LiCe3(PO4)4 (P1)
functional: r2SCAN+U
mean net atomic charge of Li from Bader analysis: 0.93 e
mean net atomic charge of Ce from Bader analysis: 2.50 e
mean net atomic charge of P from Bader analysis: 3.87 e
mean net atomic charge of O from Bader analysis: -1.50 e

Li₂ScIO₆ (No. 146), vacancy on the lithium sublattice, Wyckoff position 3a (0, 0, 0.49)
functional: r2SCAN with HSE06 band edges
remark: further charges may be stable
(0/-) defect level above the top of the valence band: 1.20 eV
(0/-) defect level below the bottom of the conduction band: 3.46 eV

Pt₃Zn₂ (No. 166)
functional: SevenNet-l3i5 (machine-learned potential)
G_VRH: 49.95 GPa
VRH-averaged elastic modulus E: 136.6 GPa
elastic stiffness constant C11: 240.7 GPa
elastic stiffness constant C12: 135.7 GPa
elastic stiffness constant C13: 120.1 GPa
elastic stiffness constant C33: 312.3 GPa

Ta2W2Cu (I4/mmm)
functional: HSE06
softest optical mode frequency at q = 0 (negative if unstable): 99.98 cm^-1

amorphous Ni67Ca16P12W5
functional: r2SCAN
remark: a learned potential made the glass
phonon heat capacity C_v(500 K) in the harmonic approximation: 0.412 J/(g K)
phonon heat capacity C_v(600 K) in the harmonic approximation: 0.416 J/(g K)

ZnMoF₆ (No. 123), P4/mmm atomic arrangement with 67% mixed pairs
functional: PBEsol
theoretical energy gap: 0.0 eV

filled skutterudite SrFe₄As₁₂
functional: r2SCAN
V/N: 17 Å3/atom

Sr2InF7 (P21/c)
functional: r2SCAN
formation energy per atom: -3.7 eV atom⁻¹

Na₂Sn₄O₉ (No. 165)
functional: an optimally tuned hybrid (PBE-based)
tuned percentage of short-range HF exchange: 26.8 %
second central moment of the Wannier function used in the tuning procedure: 0.95 Å²

Li₂MgBr₄(100) slab (No. 65)
functional: r2SCAN+rVV10
E_surf: 0.3 J/m^2

CuPdSe (No. 12)
functional: r2SCAN
volume-normalised absorption cross-section of a small spherical particle in water over 400–700 nm: 21 μm²/μm³
volume-normalised absorption cross-section of a small spherical particle in water over 700–1350 nm: 8.2 μm²/μm³

ZnSn₂O₅ (No. 63)
functional: r2SCAN shifted to the HSE06 gap
direct absorption edge (α = 1 μm⁻¹): 3.81 eV
theoretical absorption onset relative to the band gap: 1.06 eV
direct absorption edge (α = 10 μm⁻¹): 4.62 eV
optical absorption coefficient for vertical transitions at a wavelength of 589 nm: 0.00 per μm
η_max of an ideal 0.5 μm thick solar cell (direct transitions only): 1.0 %

fcc Pt (100)/hexagonal Si₃N₄ (101̄0) interface, coincidence cell 3
functional: r2SCAN+rVV10
shortest interfacial contact distance: 2.04 Å
interface dipole barrier: -0.403 eV

Ca3AsN (Pm-3m)
functional: r2SCAN
remark: without LO-TO splitting
ω_max(Γ): 368 cm^-1

Li₄Ca(BO₃)₂ (No. 58), vacancy on the boron sublattice
functional: r2SCAN with HSE06 band edges
emission FWHM at 300 K for hole capture in charge state -2: 0.86 eV

ScZn₂In (No. 63)
functional: r2SCAN
real part of the dielectric function at 633 nm: -2.7
imaginary part of the dielectric constant at a wavelength of 633 nm: 22

B3P2Sb (P-4m2)
functional: PET-MAD-S 1.6 (machine-learned potential)
formation energy per atom: -0.1 eV atom⁻¹

AuFe₂Zn (No. 123)
functional: revTPSS
N(E) within ~0.2 eV of E_F: 0.746 states/eV per atom
average electron speed at the Fermi level: 3.143 10⁵ m/s
electron spin polarization in an energy window around E_F: -64.06 %
maximum spin magnetic moment on a single atom: 2.675 μ_B

Sr₂AlSbTe₅ (No. 36), T/K = 300
functional: r2SCAN+rVV10
κ-weighted median phonon group velocity for transport along the most conductive direction: 1.1 km/s
median τ_ph (heat carriers, highest-κ direction): 6.1 ps

BaSrHgSn (No. 123), superlattice period 2 + 2
functional: MS-PBEl
N(E) within ~0.4 eV of E_F: 0.514 states/eV per atom

MnFe₃Te₄ (No. 111)
functional: r2SCAN
N(E) within ~0.2 eV of E_F: 0.672 states/eV per atom
electron spin polarization in an energy window around E_F: 17.43 %
maximum spin magnetic moment on a single atom: 3.952 μ_B

Ba₂RhAuAs₂ (No. 187)
functional: r2SCAN+rVV10
nearest-neighbour Au–As distance: 2.52 Å
nearest-neighbour Rh–As distance: 2.52 Å
nearest-neighbour Ba–Rh distance: 3.41 Å

ZnGa₂S₂TeSe (No. 1)
functional: SCAN+rVV10
absorption edge at α = 10 μm⁻¹: 2.720 eV
reflectance R at λ = 589 nm: 25.92 %
index of refraction at 589 nm: 3.070
extinction coefficient at 589 nm: 0.107
index of refraction at 193 nm: 2.117
extinction coefficient at 193 nm: 2.155

SrCoRuGe₂ (No. 119)
functional: HSE06
bulk modulus B: 80 GPa

Sr4As2O (I4/mmm), interstitial As
functional: r2SCAN+rVV10 with HSE06 band edges
number of unpaired spins in charge state +1: 0.00
number of unpaired spins in charge state 0: 1
number of unpaired spins in charge state -1: 0.00

orthorhombic RuB₂ (001)/cubic BaZrO₃ (100)
functional: r2SCAN+rVV10 with HSE06 band edges
remark: this method failed a lab check: a barrier's change between two metals on one substrate
n-type SBH: 1.61 eV
p-type SBH: 3.07 eV

TiVMn₂ (No. 123)
functional: r2SCAN
mean atomic spin moment of vanadium including its induced spin density: 1.68 μ_B
mean atomic spin moment of manganese including its induced spin density: 1.32 μ_B

perovskite KCuF3 (I4/mcm)
functional: SCAN
remark: without LO-TO splitting
ω_max(Γ): 525 cm^-1

NbON (No. 1)
functional: r2SCAN
nearest-neighbour Nb–N distance: 1.91 Å
nearest-neighbour Nb–O distance: 1.94 Å

Y₃SiTe₂ (No. 71)
functional: r2SCAN+rVV10
volume-normalised absorption cross-section of a small spherical particle in water over 400–700 nm: 13 μm²/μm³
volume-normalised absorption cross-section of a small spherical particle in water over 700–1350 nm: 9.0 μm²/μm³

LiLaNp₂O₈ (No. 65)
functional: r2SCAN+U
mean Li Bader volume: 3.7 Å³
mean La Bader volume: 18.6 Å³
mean Np Bader volume: 14.8 Å³
mean O Bader volume: 15.6 Å³

Ca₃Cu₈Sn₄(101̄1) slab (No. 186)
functional: r2SCAN
E_surf: 1.0 J/m^2